DFT results

Within DFT-r2SCAN, GaPO3S (P1, no. 1) is found to have a m*_DOS (electrons) of 0.51 m_e, a conduction band effective density of states N_c at 300 K of 9.1e+18 per cm³, a ΔE to next CB of 2.04 eV, a hole effective mass m_p* of 4.7 m_e, an effective hole mass for density of states calculations of 5.7 m_e and a 300 K effective density of valence-band states N_V of 3.4e+20 per cm³. C24H32CoN10O10 (P-1, no. 2) was studied in r²SCAN+rVV10, where its m*_DOS (electrons) equals 12 m_e, its conduction band effective density of states N_c at 300 K equals 1e+21 per cm³, its energy of the next same-spin conduction band above the lowest conduction band equals 0.24 eV, its ΔE from CBM to opposite-spin CBM equals 0.24 eV, its effective hole mass for density of states calculations equals 11 m_e and its 300 K effective density of valence-band states N_V equals 8.9e+20 per cm³. LiAlCr4S8 (F-43m, no. 216) was studied in DFT-r2SCAN, where its m*_DOS (electrons) equals 1.3 m_e, its conduction band effective density of states N_c at 300 K equals 3.6e+19 per cm³, its energy of the next same-spin conduction band above the lowest conduction band equals 0.07 eV, its hole effective mass m_p* equals 5.4 m_e, its effective hole mass for density of states calculations equals 8.1 m_e and its 300 K effective density of valence-band states N_V equals 5.8e+20 per cm³. Y2CSe (R3m, no. 160) was studied in DFT-r2SCAN, where its m*_DOS (electrons) equals 0.95 m_e, its conduction band effective density of states N_c at 300 K equals 2.3e+19 per cm³, its ΔE to next CB equals 3.06 eV, its hole effective mass m_p* equals 0.68 m_e, its effective hole mass for density of states calculations equals 1.3 m_e and its 300 K effective density of valence-band states N_V equals 3.9e+19 per cm³.